B2 TaRu was studied in MS2, where its conventional cell volume (Z = 1) equals 31.05 Å³ and its volume per atom equals 15.52 Å³.

Hf4Si2GeZn (P-6m2) was studied in HISS, where its unit cell volume (Z = 1) equals 158.1 Å³ and its volume per atom equals 19.76 Å³.

Within r²SCAN+D4, SiH2F2 (P21/c) is found to have a volume of the conventional unit cell of 264.8 Å³, a number of atoms in the cell of 20 and a volume per atom of 13.24 Å³.

Within r²SCAN+SOC, In₃Pd₄La₂Si (P4̄m2) is found to have a volume of the unit cell of 218.2 Å³ and a number of formula units Z of 1.